Computed values

Compound & Space group & Functional & Volume of the conventional unit cell (Z = 4) [Å³] & Volume per atom [Å³] \\
\hline
Mg3V2O8 & Cmce, no. 64 & DFT (r2SCAN) & 572.0 & 11.00 \\